DFT results

Crystal	Symmetry	Functional	Result
CdZn3O4	Pm-3m	SevenNet-l3i5 (machine-learned potential)	unit cell volume 89.81 Å³; number of formula units Z 1; volume per atom 11.23 Å³
In2P3Cl3F12	R3	r2SCAN+rVV10	volume of the conventional unit cell (hexagonal axes, Z = 3) 1181 Å³; volume per atom 19.68 Å³